Simulation summary

compound	space group	case	theory	cubic anharmonic force as a percentage of the harmonic force at classical thermal displacements	percentage contribution of four-phonon processes to the scattering of heat-carrying phonons	coherences' conductivity κC as a percentage of total lattice thermal conductivity
cesium hafnium sulfide (Cs2HfS3)	Cmcm	at a temperature of 300 K	r2SCAN+rVV10	20	19	15
yttrium bismuth nickel oxide (YBiNi2O6)	R3	at a temperature of 300 K	r2SCAN+U	16	2	3
indium selenide (In3Se4)	R-3m	at a temperature of 300 K	r2SCAN+rVV10	22	20	14
D022 titanium trialuminide	I4/mmm	at a temperature of 600 K	DFT-r2SCAN	18	29	2
copper chromium selenide (CuCr5Se8)	F-43m	at a temperature of 600 K	DFT-r2SCAN	28	11	10
chromium niobate	I41md	at a temperature of 600 K	r2SCAN+U	20	16	18
strontium calcium platinum oxide (Sr3CaPtO6)	R-3c	at a temperature of 600 K	DFT-r2SCAN	22	9	17
cobalt platinum oxide (CoPt3O8)	R-3m	at a temperature of 600 K	r2SCAN+rVV10	16	8	1